Computed values

CaCoNiSi₂ in I-4m2
functional: LDA
density of states within about 0.2 eV of the Fermi level: 0.712 states/eV per atom
shear modulus (Hill average): 65.86 GPa
Young's modulus (Hill average): 168.4 GPa
elastic constant C11: 207.0 GPa
elastic constant C12: 65.37 GPa
elastic constant C13: 99.76 GPa

MgAl₂B₆, thin (10-10)-oriented layer, t_film ≈ 14 Å, surface ∥ parent {11-20}_hex, Ga replacing the outermost Al
functional: GGA-PBEsol
density of states within about 0.2 eV of the Fermi level: 0.176 states/eV per atom

tetragonal Heusler FeRh₂Sn (1 0 0) surface, slab thickness = 6.1 Å
functional: r²SCAN
density of states within about 0.2 eV of the Fermi level: 0.704 states/eV per atom
spin polarisation near the Fermi level: -45.81 %
largest spin moment on one atom: 3.466 μB

Ti₅In (0 1 0) surface in Amm2, slab thickness = 5.9 Å
functional: HSE
remark: doubtful: the cells may differ in a second way, such as a distortion that only some of them made, so their differences needn't come from the stated change
density of states within about 0.2 eV of the Fermi level: 0.868 states/eV per atom

Ag₉Cu (1 1 0) surface in P4/m, slab thickness = 9.0 Å
functional: r²SCAN
density of states within about 0.2 eV of the Fermi level: 0.294 states/eV per atom

In₂RuAlO₆ in R-3
functional: rSCAN
density of states within about 0.2 eV of the Fermi level: 0.177 states/eV per atom
spin polarisation near the Fermi level: -99.46 %
largest spin moment on one atom: 0.846 μB

NbMoS₃Se in P3m1, uniaxial [11-20] strain of -1.5%
functional: HSE06+D3(BJ)
density of states within about 0.2 eV of the Fermi level: 0.350 states/eV per atom
energy relative to the unstrained cell: 2.683 meV/atom
uniaxial stress, positive in tension: -3.330 GPa

YbIn₂Sb₂ in P-3m1, cell parameters taken from YbCd₂Sb₂
functional: LDA (VWN)
density of states within about 0.2 eV of the Fermi level: 0.621 states/eV per atom

NbVB8 in C2/m, at 12 GPa
functional: HSE
density of states within about 0.2 eV of the Fermi level: 0.235 states/eV per atom

TiPdNi₄ in F-43m, uniaxial [001] strain of -1.2%
functional: vdW-DF2
density of states within about 0.2 eV of the Fermi level: 1.156 states/eV per atom
energy relative to the unstrained cell: 1.019 meV/atom
uniaxial stress, positive in tension: -2.019 GPa

DyZr₂N₃ in P-3m1
functional: r²SCAN
density of states within about 0.2 eV of the Fermi level: 0.813 states/eV per atom
spin polarisation near the Fermi level: -69.06 %
largest spin moment on one atom: 4.715 μB

Hf2RhZn in P4/mmm
functional: LDA
density of states within about 0.2 eV of the Fermi level: 0.585 states/eV per atom
mean Fermi velocity: 4.235 10⁵ m/s

Mg3TaPd4 in P4/mmm, (110) surface, 6.2 Å film
functional: GGA-PBEsol
density of states within about 0.2 eV of the Fermi level: 0.502 states/eV per atom

TiAlC in P4/nmm
functional: AM05
density of states within about 0.2 eV of the Fermi level: 0.483 states/eV per atom

CoCu₂ in P-3m1, (0001) in-plane biaxial strain of -3%
functional: LDA
density of states within about 0.2 eV of the Fermi level: 0.810 states/eV per atom
mean Fermi velocity: 3.726 10⁵ m/s
spin polarisation near the Fermi level: -45.88 %
largest spin moment on one atom: 1.310 μB
magnetocrystalline anisotropy (positive for an easy axis): 0.012 meV/atom
magnetocrystalline anisotropy per volume (positive for an easy axis): 0.180 MJ/m³

MoW8 in I4/mmm
functional: r²SCAN
density of states within about 0.2 eV of the Fermi level: 0.418 states/eV per atom

ordered Ga₀.₄Al₀.₆ (10-11) surface in R-3m, slab thickness = 10.0 Å
functional: MGGAC
density of states within about 0.2 eV of the Fermi level: 0.377 states/eV per atom

InCrO2 in R-3m, +1.5% biaxial strain in the (11-20) plane
functional: LDA
density of states within about 0.2 eV of the Fermi level: 0.401 states/eV per atom
mean Fermi velocity: 2.204 10⁵ m/s
largest spin moment on one atom: 2.539 μB

USbS (1 0 0) surface in P4/nmm, slab thickness = 4.0 Å
functional: PBEsol+SOC
density of states within about 0.2 eV of the Fermi level: 1.684 states/eV per atom
largest spin moment on one atom: 2.181 μB
largest orbital moment on one atom, in size: 2.690 μB

AuAg₄CuSn₄ in Pm, (001) in-plane biaxial strain of +1%
functional: GGA-PBEsol
remark: doubtful
density of states within about 0.2 eV of the Fermi level: 0.319 states/eV per atom

ZrNi₃Ge₄ in Pm
functional: r²SCAN
density of states within about 0.2 eV of the Fermi level: 0.444 states/eV per atom

Zr₄NiGaN₂ in P-6m2, +1.5% biaxial strain parallel to (0001), zero out-of-plane strain
functional: r²SCAN
density of states within about 0.2 eV of the Fermi level: 0.697 states/eV per atom
energy relative to the unstrained cell: 7.559 meV/atom
mean in-plane stress, positive in tension: 5.190 GPa

LaBi₂Sb₂ in Cmcm
functional: LDA
density of states within about 0.2 eV of the Fermi level: 0.504 states/eV per atom

TiMoFe2As4 in Pm, on the lattice of CrMoFe2As4
functional: HSE
density of states within about 0.2 eV of the Fermi level: 0.174 states/eV per atom
spin polarisation near the Fermi level: 22.90 %
largest spin moment on one atom: 3.163 μB